Simulation summary

With r2SCAN+rVV10, we obtain for BiVTe [Pmn2₁, No. 31] (remark: not the ground state) a DOS near EF (about ±0.2 eV) of 0.661 states/eV per atom, a spin polarization ratio near the Fermi energy of 62.68 % and a maximum local spin moment of 2.311 Bohr magnetons.